DFT results

1. SrRu$_2$H$_6$ (space group Fd$\bar{3}$m): HSE06 magnetic moment 0.00 μB/formula unit
2. Mn$_3$SnAs (space group P$\bar{4}$m2): PBEsol net magnetic moment 0.00 μB per formula unit
3. Fe$_3$GaAl$_2$ (space group Pmmm): r2SCAN magnetic moment per formula unit 0.00 μB
4. Mn8InSn3S16 (space group Pmmm): r2SCAN total magnetic moment 0.00 μB/formula unit
5. tetradymite (Bi$_2$Te$_2$S): r²SCAN+rVV10 total magnetic moment per formula unit 0.00 μ_B
6. CaMnSiS$_4$ (space group C2/c): r2SCAN total spin moment 0.00 μB/formula unit
7. RbHS·H$_2$O (space group Cmc2$_1$): rev-vdW-DF2 magnetic moment per formula unit 0.00 μB
8. DyScS$_3$ (space group Pnma): r2SCAN (remark: 4f moments left out) net magnetic moment 0.00 μB/formula unit
9. MnThN$_3$ (space group Pm$\bar{3}$m): PBEsol net magnetic moment 0.00 μB per formula unit
10. Ca7In3O2 (space group Cmmm): r2SCAN net moment per formula unit 0.20 μB
11. HfZrV$_2$C$_2$N$_2$ (space group C2/m): PBEsol (remark: doubtful) net magnetic moment 0.11 μB/formula unit
12. Pb$_3$VMnO$_8$ (space group R3m): PBEsol+U (remark: another spin order may be lower) magnetic moment 2.00 μB/formula unit
13. PuOs$_2$ (space group Fd$\bar{3}$m): r2SCAN (remark: doubtful) magnetic moment 4.03 μB per formula unit
14. Rb$_3$Cu$_2$CoF$_9$ (space group C2): r²SCAN+U total spin moment 0.00 μB per formula unit
15. SZO (space group Cmcm): r²SCAN+rVV10 net magnetic moment 0.00 μB/formula unit
16. VFe$_2$SnPb$_2$ (space group Amm2): PBEsol (remark: another spin order may be lower) total spin moment 4.64 μB per formula unit